{"compound": "Cr₅RuB₄", "space_group": "No. 83", "method": "DFT-PBE", "total magnetic moment per atom [μB/atom]": 0.0}
{"compound": "NaVBr3", "space_group": "R32", "method": "r²SCAN+rVV10", "total magnetic moment per atom [μB/atom]": 0.0}
{"compound": "NaAg₂TaS₄", "space_group": "No. 121", "method": "r²SCAN+rVV10", "total magnetic moment per atom [μB/atom]": 0.0}
{"compound": "CaBe(CO₃)₂", "space_group": "No. 20", "method": "DFT (r2SCAN)", "total magnetic moment per atom [μB/atom]": 0.0}
{"compound": "LiLuBr₄", "space_group": "No. 13", "method": "r²SCAN+rVV10", "total magnetic moment per atom [μB/atom]": 0.0}
{"compound": "Na₂HfSe₃", "space_group": "No. 15", "method": "r²SCAN+rVV10", "total magnetic moment per atom [μB/atom]": 0.0}
{"compound": "Cd₂GeSi₃As₄", "space_group": "No. 1", "method": "DFT (r2SCAN)", "total magnetic moment per atom [μB/atom]": 0.0}
{"compound": "ZnNi2TeO6", "space_group": "R3", "method": "DFT (r2SCAN)", "total magnetic moment per atom [μB/atom]": 0.0}
{"compound": "LiTh₂N₃", "space_group": "No. 164", "method": "DFT (r2SCAN)", "total magnetic moment per atom [μB/atom]": 0.0}
{"compound": "LaLuSeS₂", "space_group": "No. 62", "method": "DFT-PBE", "total magnetic moment per atom [μB/atom]": 0.0}
{"compound": "Li₃CoN₂", "space_group": "No. 71", "method": "DFT (r2SCAN)", "total magnetic moment per atom [μB/atom]": 0.0}
{"compound": "LiLaGeSe4", "space_group": "P21", "method": "DFT-PBEsol", "total magnetic moment per atom [μB/atom]": 0.0}
{"compound": "KBa₂NPo", "space_group": "No. 63", "method": "DFT (r2SCAN)", "total magnetic moment per atom [μB/atom]": 0.0}
{"compound": "Cs₃VO(CO₃)(O₂)₂", "space_group": "No. 8", "method": "DFT (r2SCAN)", "total magnetic moment per atom [μB/atom]": 0.0}
{"compound": "CsNaAu", "space_group": "No. 164", "method": "r²SCAN+rVV10", "total magnetic moment per atom [μB/atom]": 0.0}
{"compound": "Tl₂CeCl₆", "space_group": "No. 225", "method": "DFT (r2SCAN)", "total magnetic moment per atom [μB/atom]": 0.0}
{"compound": "Fe2P-type BaI₂", "method": "r²SCAN+rVV10", "total magnetic moment per atom [μB/atom]": 0.0}
{"compound": "Li₂ZnAl", "space_group": "No. 216", "method": "DFT (r2SCAN)", "total magnetic moment per atom [μB/atom]": 0.0}
{"compound": "ScTaS₄", "space_group": "No. 3", "method": "r²SCAN+rVV10", "total magnetic moment per atom [μB/atom]": 0.0}
{"compound": "Ti2Tc", "space_group": "I4/mmm", "method": "DFT (r2SCAN)", "total magnetic moment per atom [μB/atom]": 0.4}
{"compound": "Pd₃TlH", "space_group": "No. 221", "method": "DFT (r2SCAN)", "total magnetic moment per atom [μB/atom]": 0.0}
{"compound": "MnAuGe", "space_group": "No. 129", "method": "DFT (r2SCAN)", "total magnetic moment per atom [μB/atom]": 1.4}
{"compound": "Ca₃Al₂P₄", "space_group": "No. 15", "method": "DFT (r2SCAN)", "total magnetic moment per atom [μB/atom]": 0.0}
{"compound": "Li₄HgP₂", "space_group": "No. 71", "method": "r²SCAN+rVV10", "total magnetic moment per atom [μB/atom]": 0.0}